Calculated properties

Formula, Space group, Functional, Remark, Result
CaMnSnO4, Imma, DFT (LDA), -, unit cell volume (Z = 4) 370.8 Å³; volume per atom 13.24 Å³
U2Co3Al, R-3m, DFT (r2SCAN), -, "cell volume V (hexagonal axes, Z = 3) 263.2 Å³; volume per atom 14.62 Å³"
PtOF2, Pca2_1, r2SCAN+rVV10, -, cell volume (16 atoms) 180.8 Å³; volume per atom 11.30 Å³
ScPt3B, Pm-3m, DFT (r2SCAN), -, cell volume V 75.80 Å³; number of formula units Z 1
Ti3ZrS8, R-3m, r2SCAN+D3(BJ), -, unit cell volume (hexagonal axes) 741.7 Å³; number of formula units Z 3
CdCl3, C2, DFT-PBEsol, doubtful, unit cell volume (Z = 4) 511.3 Å³
MnNiCl2I2, Cm, rev-vdW-DF2, -, cell volume (12 atoms) 308.7 Å³
TiGeO4, P21212, rigid-ion Morse (force field), -, unit cell volume (Z = 2) 118.4 Å³
Ni4Ga4SiGe, C2/m, SOGGA, -, cell volume V 263.1 Å³; number of formula units Z 2; volume per atom 13.16 Å³
Ba2Ca2Zn3As3F5, P4/nmm, DFT (r2SCAN), -, volume of the conventional unit cell 561.3 Å³; number of formula units Z 2
La3NPBi, P2_1/m, DFT-PBEsol, -, volume of the conventional unit cell 357.2 Å³; number of formula units Z 2
Sc2CuIn3, Pmm2, DFT (r2SCAN), -, unit-cell volume 125.4 Å³; number of formula units Z 1; volume per atom 20.90 Å³
Sr2CoGaN, P4/mmm, DFT (r2SCAN), -, unit cell volume 108.6 Å³; number of atoms in the cell 5; volume per atom 21.71 Å³
cubic aluminum phosphide, -, DFT (r2SCAN), -, cell volume 164.1 Å³; number of formula units Z 4
LaMgGa, P-62m, DFT (r2SCAN), -, volume of the unit cell (9 atoms) 230.5 Å³; volume per atom 25.61 Å³
LuBiO2, R-3m, r2SCAN+D3(BJ)-ATM, -, "unit cell volume (hexagonal axes, 12 atoms) 209.3 Å³"